compound	symmetry	system	method	result
AgCuAl2Te4	I-4	-	r2SCAN+rVV10	energy above hull 7 meV/atom; cohesive energy 3.49 eV/atom; density 5.34 g/cm³; formation energy with spin-orbit coupling -0.381 eV/atom
Y2Pd4InGa3	P-4m2	-	r²SCAN	interband ε2 (3 eV) 8.3; interband ε2 (5 eV) 6.1
MgCN2	R-3m, No. 166	[11-20] axis strained uniaxially by -3%	MS1	volume 10.7 Å³ per atom
ScZr2As	Cmcm, No. 63	-	r²SCAN	log moment slope with log volume 2.62; hydrostatic bulk modulus 97.9 GPa
TiMn2Si	Fm-3m	-	PBEsol+SOC	net moment 0.49 μB per atom
CoAsO4	C2/m, No. 12	-	B1WC	calculated smallest direct gap 3.699 eV
HfTiSnO6	P42nm	at 300 K	r²SCAN	cubic forces at classical thermal displacements percent of harmonic 14; four phonon percent of heat carrying phonons scattering 7; tunnelling percent of conductivity 6
BeMg3Se4	R3m	-	PET-OMat-S (machine-learned potential)	shear modulus (Hill average) 17.76 GPa; Young's modulus (Hill average) 47.53 GPa; elastic constant C11 72.64 GPa; elastic constant C12 35.68 GPa; elastic constant C13 32.18 GPa; elastic constant C33 97.99 GPa